Computed values

| Crystal | Space group | Method | Result |
|---|---|---|---|
| intermetallic Ba$_{2}$Pd$_{4}$AlSn | P-3m1, #164 | r²SCAN | closest Pd–Al contact distance 2.65 Å; closest Pd–Sn contact distance 2.67 Å; closest Ba–Pd contact distance 3.23 Å |
| titanium vanadium oxide TiVO$_{3}$ | R3c, #161 | r²SCAN+U | closest Ti–O contact distance 1.90 Å; closest V–O contact distance 2.07 Å |
| CsAg2CrCl8 | P-1 | r²SCAN+U+rVV10 | closest Cr–Cl contact distance 2.35 Å; closest Ag–Cl contact distance 2.45 Å; closest Cs–Cl contact distance 3.49 Å |
| intermetallic TiNbAu$_{6}$ | C2/m, #12 | r²SCAN | closest Ti–Au contact distance 2.82 Å; closest Au–Au contact distance 2.84 Å; closest Nb–Au contact distance 2.85 Å |
| sodium actinium neptunium chloride Na$_{2}$AcNpCl$_{8}$ | P2/m, #10 | r²SCAN+rVV10 | closest Np–Cl contact distance 2.87 Å; closest Na–Cl contact distance 2.93 Å; closest Ac–Cl contact distance 2.97 Å |
| potassium lead manganese fluoride K$_{3}$PbMn$_{2}$F$_{9}$ | P-3m1, #164 | r²SCAN+U | closest Mn–F contact distance 2.07 Å; closest Pb–F contact distance 2.40 Å; closest K–F contact distance 2.78 Å |
| intermetallic CaRhIr | Imma, #74 | r²SCAN | closest Ir–Ir contact distance 2.60 Å; closest Rh–Ir contact distance 2.66 Å; closest Ca–Rh contact distance 3.07 Å |
| zirconium iron carbide Zr$_{3}$FeC | Cmcm, #63 | r²SCAN | closest Zr–C contact distance 2.31 Å; closest Zr–Fe contact distance 2.70 Å |
| intermetallic Tc$_{2}$MnBe$_{16}$ | R3m, #160 | r²SCAN | closest Be–Be contact distance 2.06 Å; closest Mn–Be contact distance 2.20 Å; closest Tc–Be contact distance 2.38 Å |
| lead telluride PbTe$_{3}$ | P4/mmm, #123 | r²SCAN+rVV10 | closest Pb–Te contact distance 3.21 Å; closest Te–Te contact distance 3.21 Å |
| Mg2GeO4 | Fd-3m | r²SCAN | closest Ge–O contact distance 1.78 Å; closest Mg–O contact distance 2.06 Å |
| lithium mercury manganese chloride Li$_{2}$HgMnCl$_{6}$ | R3, #146 | r²SCAN+U | closest Li–Cl contact distance 2.50 Å; closest Mn–Cl contact distance 2.50 Å; closest Hg–Cl contact distance 2.59 Å |
| V(PO4)(OH) | C2/c | r²SCAN+U | closest H–O contact distance 0.97 Å; closest P–O contact distance 1.53 Å; closest V–O contact distance 1.88 Å |
| intermetallic Ta$_{12}$V | R-3m, #166 | r²SCAN | closest Ta–Ta contact distance 2.53 Å; closest Ta–V contact distance 2.62 Å |
| potassium strontium tungsten oxide K$_{3}$Sr$_{2}$WO$_{6}$ | P-1, #2 | r²SCAN+U | closest W–O contact distance 1.95 Å; closest Sr–O contact distance 2.47 Å; closest K–O contact distance 2.64 Å |
| Ba$_{6}$Ge$_{2}$Br$_{3}$Cl | C2/m, #12 | r²SCAN+rVV10 | closest Ba–Ge contact distance 3.04 Å; closest Ba–Cl contact distance 3.30 Å; closest Ba–Br contact distance 3.44 Å |